Calculations on LaBiFe2O6 (R32) with PBEsol+SOC (remark: doubtful: it includes the strain energy of another functional's geometry) yield a ΔE_mix vs. R-3c LaFeO3 and R-3c BiFeO3 of -1.805 meV per atom.